DFT results

DFT-r2SCAN run on MgRh4 in I4/m, #87 finished: zz component of the Mg electric-field-gradient tensor in its principal axis system = 0.19 ×10²¹ V/m², Mg quadrupolar asymmetry parameter η_Q = 0.00, magnitude of C_Q(Mg) = 0.915 MHz, Mg NQR frequency ν_NQR (highest line) = 0.275 MHz, zz component of the Rh electric-field-gradient tensor in its principal axis system = -2.54 ×10²¹ V/m², Rh quadrupolar asymmetry parameter η_Q = 0.82
r2SCAN + SOC run on Zn3BeS4 in R3m, #160 finished: energy separation of the spin-split valence bands = 0.00 meV, magnitude of the conduction-band spin splitting = 0.00 meV
DFT-r2SCAN run on CsAgSe in Cmcm finished: ΔH_f = -0.84 eV per atom
DFT-r2SCAN run on Nb11Ga4 in P2/m, (10-1) surface (remark: on the Nb3Ga side of (10−1), with the saddle 0.45 eV below the gas) finished: DFT-r2SCAN reaction barrier for H2 dissociation starting from the free molecule and clean surface = 0 eV
DFT-r2SCAN run on Eu5Ru2O12 in C2/m, #12 finished: mean Eu Bader volume = 15.4 Å^3, mean Ru Bader volume = 10.1 Å^3, mean O Bader volume = 13.8 Å^3
r2SCAN+rVV10+SOC run on Rb2ZrClI4Br in I4mm, #107 (remark: doubtful) finished: electron effective mass = 1.07 m_e
DFT-r2SCAN run on Ba13Ca2 in P-1, #2 finished: n(Ba 5p) per atom summed over filled states = 6.0, E_F-referenced center of mass of the occupied Ba 5p partial DOS = -14.71 eV
DFT-r2SCAN run on HfGeS in I4/mmm, #139 finished: ε_2 at 3 eV excluding the intraband (Drude) term = 14, ε_2 at 5 eV excluding the intraband (Drude) term = 12
r2SCAN+rVV10 run on BaCaMgBi2 in Cmc21, #36 finished: specific isochoric heat capacity c_v at T = 298 K = 0.195 J g⁻¹ K⁻¹
DFT-HSE06 run on TiAu6In2 in C2/m, #12 finished: calculated energy band gap = 0.00 eV
DFT-r2SCAN run on Li6CaCeO6 in P-31c, #163 finished: zz component of the Li electric-field-gradient tensor in its principal axis system = 0.132 ×10²¹ V/m², Li quadrupolar asymmetry parameter η_Q = 0.78, magnitude of C_Q(Li) = 0.128 MHz, Li NQR frequency ν_NQR (highest line) = 0.070 MHz, zz component of the Ca electric-field-gradient tensor in its principal axis system = -1.08 ×10²¹ V/m², Ca quadrupolar asymmetry parameter η_Q = 0.00
GAM run on InGa2P3 in I-4m2, #119 finished: calculated E_g^dir = 1.501 eV
DFT-r2SCAN run on Rb4RhO4 in I4/m, #87 finished: ΔH_f = -1.27 eV per atom
B3LYP run on Cu2CdGeTe4 in I-42m, #121 finished: calculated E_g^dir = 0.941 eV
DFT-HSE06 run on LiSbS2 in C2/c, #15 finished: high-frequency relative permittivity = 8.68, n = 2.95, birefringence Δn = 0.527, sub-bandgap reflectance = 0.243, α_e = 14.8 Å³ per formula unit
DFT-r2SCAN run on Y2CuAl3 in P63/mmc, #194 finished: wavelength of the reflectance dip = 400 nm, reflectance at the dip = 45 %